Calculated properties

With r2SCAN with HSE06 band edges, we obtain for a Eu-for-Ca substitution (EuCa) in rhombohedral CaAl2O7B2 (R-3c) a zero-phonon line (ZPL) for electron capture at q = +1 of 3.78 eV, a reorganization energy for electron capture by the q = +1 defect of 0.95 eV, a mean phonon energy of the q → q − 1 electron-capture transition with q = +1 of 85 meV, a lower bound on the HR factor for electron capture at charge +1 of 11.3, a configuration-coordinate crossing-point barrier for electron capture by the +1 charge state of 2.09 eV and a PL band maximum ħω_max for radiative capture of a CBM electron in charge state +1 of 2.82 eV.
Calculations on a cubic LaAlO3(110)/cubic GeTe(110) stack with r2SCAN+rVV10 yield an interface separation energy of 0.45 J m⁻², a shortest nearest-neighbor distance across the interface of 1.99 angstrom and an interface dipole of -0.71 eV.
Calculations on chalcopyrite GaCuTe2 with B3LYP yield a calculated direct band gap of 1.25 eV. When it is measured, the band gap is 1.23 eV (chalcopyrite).
Calculations on a neutral monovacancy (VCo) in face-centered cubic Co (at the Co-rich extreme) with r2SCAN yield a formation energy before relaxation of 1.86 eV and a net magnetic moment change Δμ of -1.6 Bohr magnetons.
With r2SCAN+rVV10, we obtain for monoclinic Rb5BrCl4 (C2/m) an elastic constant C44 of 7.2 GPa, an elastic constant C55 of 11.4 GPa, an elastic constant C66 of 17.4 GPa, an elastic constant C15 of -2.9 GPa, an elastic constant C25 of -6.2 GPa and an elastic constant C35 of 9.0 GPa.
With PET-OMat-S (machine-learned potential), we obtain for hexagonal PdRhMg4Ge2 (P-6m2) a stiffness matrix element C44 of 44.43 GPa, a Poisson's ratio νH in the Hill approximation of 0.259, a polycrystalline longitudinal sound velocity of 5.267 km s⁻¹, a polycrystalline shear wave velocity of 3.004 km s⁻¹ and a Debye temperature derived from elastic moduli of 379.8 K.
With r2SCAN, we obtain for tetragonal AlGa2Zr (P4/mmm) a hyperbolic bandwidth of 0.00 eV and a mean interband ε″ (800–2500 nm) of 28.
With r2SCAN, we obtain for Mg2IrH7 (R-3m) a shortest Ir–H bond length of 1.65 angstrom and a shortest Mg–H bond length of 1.78 angstrom.
Calculations on Ti3CrGa2C2 (P3m1) with r2SCAN yield a ρλ along the worst axis of 104 ×10⁻¹⁶ Ω m².
With HSE06 with spin–orbit coupling, we obtain for hole-type charge carriers in orthorhombic CdNaAs (Pnma) a peak τ-scaled power factor σS²/τ at 300 K of 5.1 ×10¹⁰ W/(m K² s), a peak τ-scaled power factor σS²/τ at 600 K of 18 ×10¹⁰ W/(m K² s) and a peak τ-scaled power factor σS²/τ at 900 K of 34 ×10¹⁰ W/(m K² s).
Calculations on orthorhombic Pt5Rh6Fe (Immm) with r2SCAN yield an iron 3d occupation number per atom of 6.4, an occupied Fe 3d band centre relative to EF of -3.74 eV, a rhodium 4d occupation number per atom of 8.2, an occupied Rh 4d band centre relative to EF of -2.79 eV, a platinum 5d occupation number per atom of 8.9 and an occupied Pt 5d band centre relative to EF of -3.84 eV.
With r2SCAN, we obtain for tetragonal Au3Y2Ca (P4/mmm) a phonon-limited basal-plane resistivity at 300 K of 18.63 uOhm cm, a ρc (phonon-limited, 300 K) of 27.36 uOhm cm, an electron-phonon coupling constant λ of 0.444 and an electron MFP at 300 K of 6.346 nm.